Calculated properties

Crystal, Space group, Method, Result
α-GaPO4, P3121, DFT (r2SCAN), unit-cell volume (Z = 3) 230.8 Å³
In8NiAu, "C222, #21", MACE-MPA-0 (machine-learned potential), unit-cell volume (20 atoms) 487.4 Å³